First-principles data

r²SCAN shifted to the HSE06 gap gives LiAg5F6 in C2/m a computed onset above band gap of 1.16 eV, an onset of direct absorption at 10 per μm of 3.55 eV, a direct absorption at 589 nm of 0.34 per μm and an efficiency of an ideal solar cell 0.5 μm thick by direct absorption of 9.5 %.